Simulation summary

Crystal	Space group	Functional	Net moment [μB/formula unit]
Pd₂CoTe₂	P321	DFT-r2SCAN	0.00